First-principles data

[r2SCAN] cubic MnNbO3 (No. 204): unit cell volume = 461.2 Å³, number of formula units Z = 8
[HSE06+D3(BJ)] orthorhombic BiN2F5 (No. 71): volume of the unit cell = 292.3 Å³, number of formula units Z = 2, volume per atom = 18.27 Å³
[HSE06] Y3Si5N9O (Pbcm): unit cell volume (Z = 4) = 852.7 Å³, volume per atom = 11.84 Å³
[r2SCAN] cubic Ti7N8 (No. 225): conventional cell volume = 593.4 Å³, number of atoms in the cell = 60
[PET-MAD-S 1.6 (machine-learned potential)] hexagonal HfZrVN3 (No. 187): conventional cell volume (12 atoms) = 127.9 Å³
[HSE06] Rb4H4TeSSe2 (Cm): volume of the unit cell (24 atoms) = 744.7 Å³
[MACE-MPA-0 (machine-learned potential)] Zr5Nb (C2/m): conventional cell volume (12 atoms) = 269.2 Å³
[LDA] hexagonal IrGa (No. 194): unit cell volume = 61.72 Å³, number of formula units Z = 2, volume per atom = 15.43 Å³